Calculated properties

hcp Zn (P63/mmc) by WC -> cell volume V 28.13 Å³, number of atoms in the cell 2, volume per atom 14.06 Å³
Al₄NiPt (P2/m, No. 10) by GGA-PBEsol -> cell volume V 84.58 Å³, number of formula units Z 1
BrI₂InPb (Cm, No. 8) by HSE -> volume of the unit cell (Z = 4) 884.4 Å³
Ir₃Mo (P6₃/mmc, No. 194) by MACE-MPA-0 (machine-learned potential) -> unit cell volume (Z = 2) 116.0 Å³
CuMnTe₃Y (Cmcm, No. 63) by rVV10 -> volume of the unit cell 681.2 Å³, number of atoms in the cell 24
LiBiO₃ (lithium bismuthate) (R3̄c, No. 167) by GGA-PBE -> volume of the conventional unit cell (hexagonal axes, 30 atoms) 372.9 Å³, volume per atom 12.43 Å³
ScGaO3 (P63/mmc) by PET-MAD-S 1.6 (machine-learned potential) -> unit cell volume 110.1 Å³, number of atoms in the cell 10
O₄TaTi (P2/c, No. 13) by MACE-MPA-0 (machine-learned potential) -> unit cell volume (Z = 2) 136.5 Å³, volume per atom 11.38 Å³
Ge₂TaZr (Pmm2, No. 25) by GGA-PBEsol -> volume of the conventional unit cell (Z = 1) 70.67 Å³
La2Cu3Pd3Ni4 (Cmmm) by GGA-PBEsol -> unit cell volume (24 atoms) 369.1 Å³, volume per atom 15.38 Å³
Cr₃Mn₄O₁₂Sr (Im3̄, No. 204) by PBE+U -> unit-cell volume (Z = 2) 427.2 Å³
ordered Sc₀.₆In₀.₄N (R3̄m, No. 166) by PET-OMAD-S (machine-learned potential) -> unit cell volume (hexagonal axes) 351.0 Å³, number of atoms in the cell 30
cubic calcium titanate by r2SCAN+rVV10 -> volume of the conventional unit cell (Z = 1) 56.80 Å³, volume per atom 11.36 Å³
HfO₆Zr₂ (I4/mmm, No. 139) by vdW-DF-cx -> unit cell volume 196.2 Å³, number of atoms in the cell 18, volume per atom 10.90 Å³
MoV (Fd3̄m, No. 227) by GGA-PBEsol -> cell volume V 225.7 Å³, number of atoms in the cell 16
Sc2Sn (I4/mmm) by r²SCAN -> cell volume V 138.8 Å³, number of atoms in the cell 6, volume per atom 23.13 Å³
Ba₂Cu₂Mg₂P₄Sr (P3̄m1, No. 164) by HSE -> unit cell volume 257.3 Å³, number of formula units Z 1
AlAsGa₂P₂ (I4̄m2, No. 119) by WC -> cell volume V (12 atoms) 257.9 Å³
BeCdHgSe₃ (Cm, No. 8) by GGA-PBEsol -> unit cell volume (Z = 2) 287.3 Å³, volume per atom 23.94 Å³
AlCoNi (P3m1, No. 156) by GGA-PBEsol -> cell volume V 34.21 Å³, number of formula units Z 1, volume per atom 11.40 Å³
VSn3S5Se3 (Cm) by GGA-PBEsol -> conventional cell volume (24 atoms) 559.6 Å³
GeNi₅ (Cmmm, No. 65) by r²SCAN -> cell volume V 130.6 Å³, number of formula units Z 2
AuGeNd (P6₃mc, No. 186) by GGA-PBE -> cell volume 137.5 Å³, number of formula units Z 2
Hg3SeS2 (P42/mnm) by r2SCAN+rVV10 -> volume of the conventional unit cell (24 atoms) 672.2 Å³
PbTi₃ (Cmcm, No. 63) by HISS -> unit cell volume (16 atoms) 287.6 Å³
Cd₅S₃Se₂ (Cm, No. 8) by PET-OMat-S (machine-learned potential) -> conventional cell volume 551.7 Å³, number of formula units Z 2
BePb3Te3S (R3m) by PET-OMAD-S (machine-learned potential) -> volume of the unit cell (hexagonal axes, 24 atoms) 798.2 Å³
BaClN₃ (P2₁/m, No. 11) by PET-MAD-S 1.6 (machine-learned potential) -> unit cell volume 194.2 Å³, number of formula units Z 2
OsPtSSnTe₂ (P2₁, No. 4) by r²SCAN -> unit-cell volume (Z = 2) 253.8 Å³
Nb₅Si₄Ta (P4/m, No. 83) by r²SCAN -> volume of the conventional unit cell 158.3 Å³, number of formula units Z 1
Ruddlesden-Popper Ba₄S₁₀Zr₃ (I4/mmm, No. 139) by r²SCAN -> volume of the conventional unit cell (Z = 2) 901.5 Å³, volume per atom 26.51 Å³
OPoRb₄ (Cmcm, No. 63) by r2SCAN+rVV10 -> volume of the unit cell (Z = 4) 872.4 Å³